DFT results

[r2SCAN+rVV10] Pnma Co2Si(001) on Fm-3m MgS(100) (remark: this method failed a lab check: work of separation): W_sep = 1.05 J m⁻²
[r2SCAN+rVV10] Fm-3m PbF2(110)/Fm-3m Rb2Se(110), coincidence cell 2: W_sep = 0.707 J m⁻², shortest nearest-neighbour distance across the interface = 2.75 angstrom, interface dipole Δ = 0.808 eV
[r2SCAN+rVV10] P63/mmc PdTe(0001)/P42/nmc ZrO2(101) (remark: this method failed a lab check: work of separation): W_sep = 0.295 J m⁻²
[r2SCAN+rVV10] R3m GeTe(11-20)/Pnma SrHfO3(010): W_sep = 0.70 J m⁻², shortest nearest-neighbour distance across the interface = 1.90 angstrom, interface dipole Δ = 1.17 eV
[r2SCAN+rVV10] Im-3m Na(100)/I4/mcm Ta2Ni(110): W_sep = 1.62 J m⁻², shortest nearest-neighbour distance across the interface = 3.08 angstrom, contact potential Vc = -1.30 eV
[r2SCAN+rVV10] Fddd TiSi2(010)/R-3m LiPb(10-11): W_sep = 1.40 J m⁻², shortest nearest-neighbour distance across the interface = 2.74 angstrom, contact potential Vc = 0.56 eV
[r2SCAN+rVV10] Fm-3m YB12(110)/Pnma YCrO3(100) (remark: this method failed a lab check: work of separation): W_sep = 2.52 J m⁻²
[r2SCAN+rVV10] P-3m1 SnS2(0001)/R-3m BaTiF6(11-20): W_sep = 0.19 J m⁻², shortest nearest-neighbour distance across the interface = 2.91 angstrom, interface dipole Δ = -0.08 eV
[r2SCAN+rVV10] Fm-3m NiSi2(110)/Fm-3m CoSi2(110), coincidence cell 3: W_sep = 3.93 J m⁻², shortest nearest-neighbour distance across the interface = 2.23 angstrom, contact potential Vc = -0.363 eV
[r2SCAN+rVV10] Ni(001) coating on La2SiO5(−101) (X1 oxyorthosilicate type) (remark: this method failed a lab check: a work of adhesion's change between two substrates): W_sep = 1.45 J m⁻², adhesion energy Wad (capped at twice the metal's surface energy) = 1.45 J m⁻², angle of contact = 120 °
[r2SCAN+rVV10] NbMoS4 (2L) (remark: this method failed a lab check: work of separation): work of separation W_sep = 0.382 J m⁻²
[r2SCAN+rVV10] P42/mnm RuO2(101)/P-3m1 Nd2O2Se(0001), coincidence cell 2 (remark: this method failed a lab check: work of separation): W_sep = 1.45 J m⁻²
[r2SCAN+rVV10] P-3m1 Sm2O2S(01-11)/R-3m LaCuO2(01-12): W_sep = 1.10 J m⁻², shortest nearest-neighbour distance across the interface = 2.43 angstrom, interface dipole Δ = 0.655 eV
[r2SCAN+rVV10] C2/m Zn2V2O7(021)/F-43m AlP(110): W_sep = 1.17 J m⁻², shortest nearest-neighbour distance across the interface = 1.68 angstrom, interface dipole Δ = 1.05 eV
[r2SCAN+rVV10] Fm-3m CaO(100)/P-4m2 Ga2AsP(001) [zincblende (100)]: W_sep = 0.91 J m⁻², shortest nearest-neighbour distance across the interface = 1.94 angstrom, interface dipole Δ = -2.78 eV
[r2SCAN+rVV10] C2/m Ga2O3(100)/Cmcm Sr3Sn2O7(100): W_sep = 0.882 J m⁻², shortest nearest-neighbour distance across the interface = 1.95 angstrom, interface dipole Δ = 2.11 eV